DFT results

Q: What does r2SCAN+rVV10 give for the (102) surface of Mg2HgZnTe4 [I-4]?
A: The surface energy is 0.40 J/m².

Q: What does r2SCAN+rVV10 give for monoclinic ordered GeSe<sub>0.5</sub>S<sub>0.5</sub>(001) [P2<sub>1</sub>/m]?
A: The surface energy is 0.24 J/m².

Q: What does r2SCAN meta-GGA give for orthorhombic lanthanum nickel germanide LaNi<sub>3</sub>Ge<sub>2</sub>(211) [Imma] (spin-restricted)?
A: The surface energy is 1.12 J/m².

Task: estimate the r2SCAN+rVV10 result for the (40-1) surface of CrTa2Se6 [C2/m] (ending in Se over Ta).
Answer: surface energy 0.33 J/m²

Task: estimate the r2SCAN meta-GGA result for tetragonal intermetallic Hf<sub>2</sub>Be<sub>2</sub>Tl(110) [P4/mbm].
Answer: surface energy 2.06 J/m²

Task: estimate the r2SCAN+rVV10 result for rhombohedral yttrium indium telluride Y<sub>2</sub>InTe<sub>4</sub>(0001) [R-3m].
Answer: surface energy 0.14 J/m²

Task: estimate the r2SCAN-L result for tetragonal barium silver gallium germanide BaAg<sub>2</sub>GaGe(100) [P4/nmm] (t<sub>film</sub> = 9.1 Å) (remark: doubtful: it includes the strain energy of another functional's geometry).
Answer: surface energy 0.75 J/m²

Q: What does r2SCAN meta-GGA give for orthorhombic zinc indium tin nitride ZnIn<sub>2</sub>SnN<sub>4</sub>(210) [Pmn2<sub>1</sub>]?
A: The surface energy is 1.49 J/m².